1. CsI₃ (space group Pnma): GGA-PBEsol volume of the unit cell (16 atoms) 744.0 Å³
2. cubic CaZrO₃ (space group Pm3̄m): rigid-ion Morse (force field) volume of the unit cell (Z = 1) 70.15 Å³
3. Bi₃AsTe₆ (space group R3m): r2SCAN+D3(BJ) volume of the unit cell (hexagonal axes) 991.8 Å³, number of atoms in the cell 30
4. FeGe (space group P4/mmm): r²SCAN volume of the unit cell (2 atoms) 25.10 Å³
5. tetragonal LaC₂: LAK volume of the unit cell (6 atoms) 106.4 Å³, volume per atom 17.73 Å³
6. Ta₅Ru (space group C2/m): PET-OMAD-S (machine-learned potential) volume of the unit cell 202.6 Å³, number of atoms in the cell 12, volume per atom 16.88 Å³
7. ZnGa₄Se₅ (space group P3̄m1): HSE06+D3 volume of the unit cell (40 atoms) 939.6 Å³
8. PbSiO₄ (space group P222₁): GGA-PBEsol volume of the unit cell 216.1 Å³, number of atoms in the cell 12
9. YCuSnSe₃ (space group R3m): r²SCAN volume of the unit cell (hexagonal axes) 449.3 Å³, number of formula units Z 3, volume per atom 24.96 Å³
10. CdHgTe₂ (space group R3m): Stillinger-Weber (force field) volume of the unit cell (hexagonal axes, 12 atoms) 406.2 Å³
11. Mg₂CdHgTeSe₃ (space group P1): GGA-PBEsol volume of the unit cell (8 atoms) 230.7 Å³
12. KBa₂O₆I (space group R3̄): WC volume of the unit cell (hexagonal axes, Z = 3) 485.9 Å³
13. Sn₂Se₃Te (space group P3m1): rev-vdW-DF2 volume of the unit cell 164.6 Å³, number of formula units Z 1
14. K₂LiTlCl₆ (space group Fm3̄m): r2SCAN+rVV10 volume of the unit cell (Z = 4) 1037 Å³
15. Pb₄MgS₅ (space group I4/m): r²SCAN volume of the unit cell 501.4 Å³, number of atoms in the cell 20
16. Au (space group Fm-3m): LDA volume of the unit cell 66.21 Å³, number of atoms in the cell 4, volume per atom 16.55 Å³
17. In₁₂SeS₃ (space group R3̄m): PET-OMat-S (machine-learned potential) volume of the unit cell (hexagonal axes, 48 atoms) 1289 Å³
18. Ru2GaAl (space group P4/mmm): LDA volume of the unit cell 52.05 Å³, number of atoms in the cell 4
19. Ru3Rh (space group P-6m2): r²SCAN volume of the unit cell 54.28 Å³, number of formula units Z 1
20. zinc-blende CdS: r²SCAN volume of the unit cell 203.1 Å³, number of formula units Z 4
21. Cs2InIO6 (space group R-3m): r2SCAN+rVV10 volume of the unit cell (hexagonal axes) 958.2 Å³, number of atoms in the cell 60
22. Sn2PtSe6 (space group P-3m1): r2SCAN+rVV10 volume of the unit cell 221.6 Å³, number of atoms in the cell 9
23. HfMo₂O₅ (space group Pm3̄n): r²SCAN volume of the unit cell 574.6 Å³, number of formula units Z 6
24. ZrSeS (space group P3m1): revPBE+D3 volume of the unit cell 66.72 Å³, number of atoms in the cell 3
25. WNi₄ (space group I4/m): r²SCAN volume of the unit cell 113.6 Å³, number of formula units Z 2
26. Rb₄Pd₂SeS₃ (space group Cm): MACE-MPA-0 (machine-learned potential) volume of the unit cell 562.2 Å³, number of formula units Z 2
27. Ba2LaAu (space group P4/mmm): PET-MAD-S 1.6 (machine-learned potential) volume of the unit cell (Z = 1) 159.3 Å³
28. Pb₃HgO₄ (space group P4/mmm): LDA volume of the unit cell (Z = 1) 128.7 Å³
29. WMo₄S₄Se₆ (space group Cm): r2SCAN+D3(BJ) volume of the unit cell 586.3 Å³, number of formula units Z 2, volume per atom 19.54 Å³
30. Ca2Mg4As3N (space group Cm): PET-MAD-S 1.6 (machine-learned potential) volume of the unit cell (Z = 2) 420.1 Å³, volume per atom 21.00 Å³
31. Pd₂P₃S (space group P2₁): r2SCAN+rVV10 volume of the unit cell 193.1 Å³, number of atoms in the cell 12
32. 2H-GaS: PBE+D3 volume of the unit cell (Z = 4) 177.4 Å³